We ran r2SCAN+rVV10 on tetragonal BiLaSr [P4/nmm, tetragonal] and found that its energy above the convex hull is 35 meV/atom, its crystal binding energy relative to isolated atoms is 3.83 eV atom⁻¹, its electronic DOS g(E<sub>F</sub>) is 0.54 per eV per atom, its bare linear specific-heat coefficient γ<sub>b</sub> is 3.84 mJ/(mol K²), its ρ<sub>calc</sub> is 6.68 g/cm³ and its ΔH<sub>f</sub> (incl. SOC) is -0.901 eV atom⁻¹. We ran r²SCAN on cubic SnPtPdMg [F-43m, cubic] and found that its energy above the convex hull is 35 meV/atom, its crystal binding energy relative to isolated atoms is 4.37 eV atom⁻¹, its electronic DOS g(E<sub>F</sub>) is 0.34 per eV per atom, its bare linear specific-heat coefficient γ<sub>b</sub> is 3.16 mJ/(mol K²), its ρ<sub>calc</sub> is 11.02 g/cm³ and its ΔH<sub>f</sub> (incl. SOC) is -0.652 eV atom⁻¹.